[r2SCAN] orthorhombic Ba6La3Cu6Ta3O25 (space group Pmmm, No. 47): theoretical density = 7.46 g/cc, formation energy with respect to competing phases = 3 meV/atom, energy of cohesion = 5.91 eV per atom, Fermi-level density of states = 0.09 per eV per atom
[r2SCAN+U] orthorhombic NaV2O4 (space group Pnma, No. 62): theoretical density = 4.42 g/cc, formation energy with respect to competing phases = -4 meV/atom
[r2SCAN] orthorhombic Ru2O5 (space group Cmmm, No. 65): theoretical density = 5.31 g/cc, formation energy with respect to competing phases = 107 meV/atom, energy of cohesion = 4.75 eV per atom, Fermi-level density of states = 0.38 per eV per atom
[r2SCAN] monoclinic ScYAl2N4 (space group P2/m, No. 10): theoretical density = 4.754 g/cc, ⟨d_NN⟩ = 2.147 Å, a = 5.352 Å, cell length b = 3.123 Å, length of lattice vector c = 5.409 Å, cell angle beta (conventional cell) = 109.6 deg